MgCo2NiC (space group P4/mmm) by DFT (r2SCAN) => energy above hull 37 meV/atom, cohesive energy 4.71 eV/atom, states at Fermi level 0.17 per eV per atom, unenhanced Sommerfeld coefficient 1.95 mJ/(mol K²), density 6.49 g/cm³
CoAg2CuSn4 (space group P3m1, trigonal) by PBEsol+DMFT => electronic heat capacity coefficient γ 9.640 mJ/(mol K²)
Ag2Au3Sn2 (space group P-1, triclinic) by DFT (r2SCAN) => energy above hull 104 meV/atom, cohesive energy 3.22 eV/atom, states at Fermi level 0.29 per eV per atom, unenhanced Sommerfeld coefficient 4.83 mJ/(mol K²), density 12.34 g/cm³, formation energy with spin-orbit coupling 0.004 eV/atom
ordered Zr0.5Ti0.5C (space group P4/mmm, tetragonal) by PBEsol+DMFT => electronic heat capacity coefficient γ 0.730 mJ/(mol K²)
Ca3Mg2Cu4 (space group C2/m, monoclinic) by DFT (r2SCAN) => energy above hull 39 meV/atom, cohesive energy 2.88 eV/atom, states at Fermi level 0.51 per eV per atom, unenhanced Sommerfeld coefficient 10.71 mJ/(mol K²), density 3.56 g/cm³
Y2Fe15Co2 (space group R-3m, rhombohedral) by DFT (r2SCAN) => energy above hull 65 meV/atom, cohesive energy 4.61 eV/atom, states at Fermi level 0.49 per eV per atom, unenhanced Sommerfeld coefficient 22.0 mJ/(mol K²), density 7.24 g/cm³
Ti2IrAl8 (space group P4/mmm, tetragonal) by PBEsol+DMFT => electronic heat capacity coefficient γ 13.05 mJ/(mol K²)
CaRh3GaSn (space group P-6m2, hexagonal) by DFT (r2SCAN) => energy above hull 31 meV/atom, cohesive energy 4.71 eV/atom, states at Fermi level 0.53 per eV per atom, unenhanced Sommerfeld coefficient 7.50 mJ/(mol K²), density 8.04 g/cm³, formation energy with spin-orbit coupling -0.619 eV/atom